{"formula": "hexagonal Y2IrGa3", "sg": "No. 194", "xc": "r2SCAN meta-GGA", "unit cell volume [Å³]": 222.8, "number of atoms in the cell": 12}
{"formula": "hexagonal Hf2RuGa3", "sg": "No. 194", "xc": "r2SCAN meta-GGA", "unit cell volume [Å³]": 195.7, "number of formula units Z": 2}
{"formula": "monoclinic Rb2Cd2TeO6", "sg": "No. 12", "xc": "r2SCAN meta-GGA", "unit cell volume (Z = 2) [Å³]": 367.4}
{"formula": "monoclinic InRhSe2Cl2", "sg": "No. 11", "xc": "r²SCAN+rVV10", "unit cell volume (12 atoms) [Å³]": 283.9}